Co5Pt4 [I4/mmm] / PBEsol / resistivity at 300 K with current parallel to a: 6.1 micro-ohm cm / electrical resistivity along the c axis at 300 K: 6.0 micro-ohm cm
NiTi4Zn [P4/mmm] / r2SCAN / resistivity at 300 K with current parallel to a: 38 micro-ohm cm / electrical resistivity along the c axis at 300 K: 78 micro-ohm cm
Al2MgRh4Sc [P4/mmm] / r2SCAN / resistivity at 300 K with current parallel to a: 5.0 micro-ohm cm / electrical resistivity along the c axis at 300 K: 4.1 micro-ohm cm